Compound; Symmetry; System; Method; Remark; Result
tetragonal Zn2SiS4; I-42m; -; r2SCAN meta-GGA; -; "S_vib at 50 K 17.5 J/(mol K); S_vib at 100 K 56.7 J/(mol K); S_vib at 200 K 130.2 J/(mol K); S_vib at 298 K 186.2 J/(mol K); S_vib at 600 K 298.2 J/(mol K); S_vib at 1000 K 385.7 J/(mol K)"
monoclinic NaMgScWO6; P2_1; -; r2SCAN, quasi-harmonic to first order, at constant pressure, with the electrons' part, if any; -; Cp(300 K) from r2SCAN 192 J/(mol K)
monoclinic Ti3NbGa; P2_1/m; -; r2SCAN meta-GGA; -; "E_above_hull 72 meV per atom; cohesion energy 4.88 eV atom⁻¹; DOS at EF 0.89 per eV per atom; band-structure Sommerfeld coefficient γ_band 10.50 mJ/(mol K²); theoretical density 6.02 g/cc"
orthorhombic Co5PdAl6; Cmmm; +1.5% strain applied along the [010] axis; PBEsol+DMFT; -; coefficient of the T-linear term in the electronic heat capacity 31.28 mJ/(mol K²)
orthorhombic Pd8Zn2Si; Immm; -; r2SCAN meta-GGA; -; "E_above_hull 64 meV per atom; cohesion energy 4.10 eV atom⁻¹; DOS at EF 0.31 per eV per atom; band-structure Sommerfeld coefficient γ_band 7.9 mJ/(mol K²); theoretical density 10.32 g/cc"
YTiPt6; P4/mmm; -; PBEsol+DMFT; -; coefficient of the T-linear term in the electronic heat capacity 8.528 mJ/(mol K²)
hexagonal Ti3Mn3GeSi2; P-62m; -; r2SCAN meta-GGA; -; "E_above_hull 26 meV per atom; cohesion energy 4.73 eV atom⁻¹; DOS at EF 0.41 per eV per atom; band-structure Sommerfeld coefficient γ_band 8.73 mJ/(mol K²); theoretical density 5.49 g/cc"
rhombohedral ZrTiVMn3; R3m; -; PBEsol+DMFT at 600 K with a fixed double counting; -; "magnetic-ion share of the DMFT DOS at the gap edge where that share is smaller (0 if gapless or if a wide band sets the gap) 0.00 %; electronic heat capacity coefficient by DMFT 50.4 mJ/(mol K²)"
orthorhombic DyFeAl4; Pmma; -; r2SCAN+DMFT at 600 K with a fixed double counting; 4f levels left out; "magnetic-ion share of the DMFT DOS at the gap edge where that share is smaller (0 if gapless or if a wide band sets the gap) 0.00 %; electronic heat capacity coefficient by DMFT 7.62 mJ/(mol K²)"
orthorhombic Mg3MnTe4; Pmn2_1; -; r2SCAN+rVV10; -; "S_vib at 50 K 57.6 J/(mol K); S_vib at 100 K 130.4 J/(mol K); S_vib at 200 K 240.0 J/(mol K); S_vib at 298 K 312.8 J/(mol K); S_vib at 600 K 448.0 J/(mol K); S_vib at 1000 K 549.6 J/(mol K)"
orthorhombic BaLa3Ru; Amm2; -; r2SCAN meta-GGA; -; "E_above_hull 66 meV per atom; cohesion energy 4.18 eV atom⁻¹; DOS at EF 0.78 per eV per atom; band-structure Sommerfeld coefficient γ_band 9.20 mJ/(mol K²); theoretical density 5.56 g/cc"
Ag9In4-based alloy with site fractions of 7/36 Au on the Ag sublattice and 3/16 Zn on the In sublattice; -; -; r2SCAN meta-GGA; -; "relative volume change upon formation from the pure elements -5.07 %; heat of formation -0.0970 eV/atom; formation energy relative to competing phases 0.029 eV/atom"
cubic GdNi7O12; Im-3; -; PBEsol, harmonic; -; "edge ratio ν_high/ν_low of the lowest-frequency vibrational band gap calculated with PBEsol (1 if no gap opens) 1.02; zero-point vibrational energy calculated with PBEsol 67.6 meV per atom; vibrational contribution to the entropy at T = 298 K from DFT-PBEsol 362 J/(mol K)"
monoclinic Y2Zr4Al3N3; C2/c; -; r2SCAN meta-GGA; -; "E_above_hull 31 meV per atom; cohesion energy 5.91 eV atom⁻¹; DOS at EF 0.37 per eV per atom; band-structure Sommerfeld coefficient γ_band 10.6 mJ/(mol K²); theoretical density 5.31 g/cc"
rhombohedral VMoS2Se2; R3m; under biaxial strain of -0.8% in the (0001) plane; PBEsol+DMFT; -; coefficient of the T-linear term in the electronic heat capacity 13.464 mJ/(mol K²)
rhombohedral Ti3C; R-3c; -; PBEsol+DMFT; -; coefficient of the T-linear term in the electronic heat capacity 7.604 mJ/(mol K²)